Computed values

At the HSE06+D3 level, C6H2B2Cl2O4 [P-1, triclinic] shows a unit cell volume (16 atoms) of 216.9 Å³.
According to r²SCAN, La2Cu [P-3m1] has a unit-cell volume (3 atoms) of 90.43 Å³ and a volume per atom of 30.14 Å³.
According to GGA-PBEsol, SiC [P-6m2] has a unit-cell volume of 17.86 Å³ and a number of atoms in the cell of 2.
At the r²SCAN level, IrZnGa2 [P4_2/mnm, tetragonal] shows a conventional cell volume of 280.8 Å³ and a number of atoms in the cell of 16.